Calculated properties

At the rev-vdW-DF2 level, Br6 Na2 Ru1 (R3̄) shows a calculated band gap Eg of 0.00 eV.
At the r2SCAN level, B1 Mg3 N3 (P6₃/m) shows a calculated band gap Eg of 2.59 eV.
At the HSE06 level, Li8 Np1 S6 (R3̄) shows a calculated band gap Eg of 2.96 eV.
At the DD-RSH-CAM level, C16H16N2S4 (P-1) (at 4 GPa) shows a calculated band gap Eg of 3.61 eV.